First-principles data

When NiSc2Y (Immm) is calculated with r2SCAN, the colour CIELAB (L*) is 74, the colour CIELAB (a*) is 0.00, the colour CIELAB (b*) is -1 and the colour CIELAB (C*) is 1.
We ran r2SCAN on the 193Ir Mössbauer spectrum of Y2CoIr4Si3 (P-4m2) and found that its mean isomer shift against Ir metal is 0.73 mm/s.
When CuGa2Ir2 (P4/mbm) is calculated with r2SCAN, the mean Bader basin volume (Ir) is 18.9 Å³, the mean Bader basin volume (Cu) is 13.1 Å³ and the mean Bader basin volume (Ga) is 10.9 Å³.
When HfSe2 (P-3m1) is measured, the band gap is 1.1 eV. We ran an optimally tuned hybrid with spin-orbit coupling on 1T-HfSe2 (P-3m1) and found that its calculated band gap is 1.16 eV.
When the (001) facet of Ge2MgO5 (P-1) (top layer a half layer of GeO2, then O, from the bulk band edges) is calculated with HSE06, the surface ionization energy is 8.39 eV.
When Pb2Ti4O9F2 (C2/m) is calculated with PBEsol (remark: doubtful), the electron effective mass is 1.74 m_e.
When GeRu2 (Pnma) is calculated with r2SCAN, the volume is 13.8 Å³/atom.
When Mo3Nb7 (C2/m) is calculated with r2SCAN, the volume is 17.2 Å³/atom.
We ran r2SCAN shifted to the HSE06 gap on CuF6HRb (P1) and found that its refractive index at long wavelengths is 1.64, its electronic permittivity is 2.70, its refractive index at 589 nm is 1.72, its birefringence at long wavelengths is 0.176, its birefringence at 589 nm is 0.217 and its Abbe number is 9.6.
When electrons in SrCaTe2 (R-3m) is calculated with HSE06 + spin-orbit coupling, the Seebeck coefficient at 600 K (doping 1e+18 per cm³) is -568 μV/K, the Seebeck coefficient at 600 K (doping 1e+19 per cm³) is -371 μV/K, the Seebeck coefficient at 600 K (doping 1e+20 per cm³) is -184 μV/K and the Seebeck coefficient at 600 K (doping 1e+21 per cm³) is -55 μV/K.
We ran PBEsol on B19 TiAu (Pmma) and found that its bulk modulus is 155 GPa.
When BaNiF6(10-10) grown on Zr3GeO8(001) is calculated with r2SCAN+rVV10, the work of separation is 1.06 J/m², the shortest distance across is 1.82 Å and the interface dipole is -0.51 eV.
When Ag3Sb (Pmmn) is calculated with r2SCAN, the electrons per atom (filled shells, Ag 4d) is 9.9, the band centre from the Fermi level (filled shells, Ag 4d) is -5.12 eV, the electrons per atom (filled shells, Sb 5s) is 1.8, the band centre from the Fermi level (filled shells, Sb 5s) is -9.63 eV, the electrons per atom (filled shells, Sb 5p) is 4.0 and the band centre from the Fermi level (filled shells, Sb 5p) is -3.50 eV.
When Ag2Ba3S4 (C2/m) is calculated with r2SCAN+rVV10, the energy above hull is 10 meV/atom, the cohesive energy is 4.49 eV/atom and the density is 5.32 g/cm³.
We ran r2SCAN+rVV10 on BiRbS2 (R-3m) and found that its shear modulus is 25.2 GPa, its Young's modulus is 63.5 GPa, its Poisson ratio is 0.26, its density is 5.25 g/cm³, its hydrostatic bulk modulus is 44.4 GPa and its universal anisotropy index is 1.2.
We ran r2SCAN+U+rVV10 on Br6InTiV (C2) and found that its magnetisation is 0.17 T.